Computed values

At the r²SCAN level, U₂ScB₆C₃ [P6/mmm] shows an energy above the convex hull of 0.0 meV/atom, a cohesive energy of the solid of 6.84 eV atom⁻¹, a DOS at the Fermi level of 0.42 per eV per atom, a bare Sommerfeld coefficient of 11.9 mJ/(mol K²), a density of 8.16 g/cm³ and a heat of formation with spin-orbit effects included of -0.603 eV atom⁻¹.
At the r²SCAN level, BaY₂Zn₆ [P6/mmm] shows an energy above the convex hull of 104 meV/atom, a cohesive energy of the solid of 2.41 eV atom⁻¹, a DOS at the Fermi level of 0.57 per eV per atom, a bare Sommerfeld coefficient of 12.06 mJ/(mol K²) and a density of 5.96 g/cm³.